Simulation summary

Crystal; Space group; Method; Result
K3CoF6; Fm-3m; PBEsol; "conventional cell volume 664.5 Å³; number of formula units Z 4; volume per atom 16.61 Å³"
Br5ClSr3; P2/m, No. 10; r2SCAN+rVV10; "unit cell volume 657.4 Å³; number of formula units Z 2"
BiMg3; Pm-3m, No. 221; PET-OMAD-S (machine-learned potential); "unit cell volume 95.10 Å³; number of formula units Z 1"
AlAs2In3P2; P3m1, No. 156; PBEsol; "volume of the conventional unit cell (8 atoms) 203.1 Å³; volume per atom 25.38 Å³"
GdNi2S; Pnma, No. 62; r2SCAN; conventional cell volume (16 atoms) 259.8 Å³
GaSn2Br5; P-1; r2SCAN+rVV10; "unit-cell volume 973.1 Å³; number of formula units Z 4; volume per atom 30.41 Å³"
Cl3FHNa5; Cm, No. 8; PBEsol; "conventional cell volume 374.2 Å³; number of atoms in the cell 20"
Pd6Au2Zn3Cd; I4mm; TM; unit cell volume (24 atoms) 359.2 Å³